Within r²SCAN+rVV10, Ce2(CN2)N2 (space group P-3m1) is found to have a shear modulus of 20 GPa and a Young's modulus of 56 GPa. ScAuGa (space group P-62m) was studied in r2SCAN meta-GGA, where its shear modulus equals 61 GPa and its Young's modulus equals 155 GPa. Within r2SCAN meta-GGA, ThCoAl (space group C2/m) is found to have a shear modulus of 52 GPa and a Young's modulus of 132 GPa. Within r2SCAN meta-GGA, PtCuAl (space group Pnma) is found to have a shear modulus of 56 GPa and a Young's modulus of 153 GPa. V3Rh5 (space group Amm2) was studied in r2SCAN meta-GGA, where its shear modulus equals 117 GPa and its Young's modulus equals 304 GPa. TaFeGe (space group P4/nmm) was studied in r2SCAN meta-GGA, where its shear modulus equals 71 GPa and its Young's modulus equals 191 GPa. strained W–4Os (glide component −1%) was studied in VASP (PBE) with frozen cores, where its shear modulus equals 156 GPa, its tetragonal shear modulus C′ equals 163 GPa and its Peierls stress equals 0.697 GPa. Within r2SCAN meta-GGA, AcTaO4 (space group Cmc21) is found to have a shear modulus of 72 GPa and a Young's modulus of 186 GPa. BaSrTi2O6 (space group R3m) was studied in r2SCAN meta-GGA, where its shear modulus equals 62 GPa and its Young's modulus equals 162 GPa. Within r2SCAN meta-GGA, ScCu4Be (space group R3m) is found to have a shear modulus of 66 GPa and a Young's modulus of 171 GPa. Within r2SCAN meta-GGA, α-CsCl (space group Pm-3m) is found to have a shear modulus of 11 GPa and a Young's modulus of 27 GPa. As measured, CsCl (Pm-3m) has a shear modulus of 10 GPa (cubic, 293 K, polycrystal average from single-crystal data) and a Young's modulus of 25 GPa (cubic, 293 K, polycrystal average from single-crystal data). LiB3 (space group P4/mbm) was studied in r2SCAN meta-GGA, where its shear modulus equals 86 GPa and its Young's modulus equals 207 GPa. Hf3Co4Si4 (space group Immm) was studied in r2SCAN meta-GGA, where its shear modulus equals 123 GPa and its Young's modulus equals 304 GPa. Ba2ZnO2Br2 (space group C2/m) was studied in r2SCAN meta-GGA, where its shear modulus equals 18 GPa and its Young's modulus equals 46 GPa. Mn6CoAl3 (space group R-3m) was studied in r2SCAN meta-GGA, where its shear modulus equals 53 GPa and its Young's modulus equals 132 GPa. cubic perovskite AgNiF3 (space group Pm-3m) was studied in r²SCAN+U, where its shear modulus equals 37 GPa and its Young's modulus equals 99 GPa. Within r2SCAN meta-GGA, Mo2CoB2 (space group Immm) is found to have a shear modulus of 211.2 GPa and a Young's modulus of 521 GPa. Within r2SCAN meta-GGA, ZrCu2P2 (space group P-3m1) is found to have a shear modulus of 67 GPa and a Young's modulus of 173 GPa. CaIrAl4Si2 (space group P4/mmm) was studied in r2SCAN meta-GGA, where its shear modulus equals 58.8 GPa and its Young's modulus equals 148 GPa. LaAuAs2 (space group P21/m) was studied in r2SCAN meta-GGA, where its shear modulus equals 41 GPa and its Young's modulus equals 105 GPa. MAB phase Mo2AlB2 (space group Cmmm) was studied in r2SCAN meta-GGA, where its shear modulus equals 146 GPa and its Young's modulus equals 367 GPa. Within r2SCAN meta-GGA, Ta2Co2In (space group P4/mbm) is found to have a shear modulus of 95 GPa and a Young's modulus of 244 GPa. MnIr5Zn3Sn (space group R3m) was studied in r2SCAN meta-GGA, where its shear modulus equals 94 GPa and its Young's modulus equals 248 GPa. Sc2Al3C3N (space group P63/mmc) was studied in r2SCAN meta-GGA, where its shear modulus equals 150.8 GPa and its Young's modulus equals 355 GPa. Within DFT (PBE), Mn4Si3S (space group R3) is found to have a shear modulus of 82 GPa and a Young's modulus of 214 GPa. NiNb2N2 (space group I4/mmm) was studied in r2SCAN meta-GGA, where its shear modulus equals 140 GPa and its Young's modulus equals 362 GPa. RbBeB3O6 (space group P1) was studied in r²SCAN+rVV10, where its shear modulus equals 24.1 GPa and its Young's modulus equals 59 GPa. Ta2CH2 (space group P-3m1) was studied in r2SCAN meta-GGA, where its shear modulus equals 100 GPa and its Young's modulus equals 262 GPa. Within r²SCAN+rVV10, SOF4 (space group C2/c) is found to have a shear modulus of 21 GPa and a Young's modulus of 52 GPa. K3Hg2Sc3O8 (space group P-1) was studied in r2SCAN meta-GGA, where its shear modulus equals 29 GPa and its Young's modulus equals 75 GPa. CrReO4 (space group C2/m) was studied in r²SCAN+U, where its shear modulus equals 120 GPa and its Young's modulus equals 309 GPa. Within r²SCAN+rVV10, WFeSn (space group F-43m) is found to have a shear modulus of 87 GPa and a Young's modulus of 229 GPa.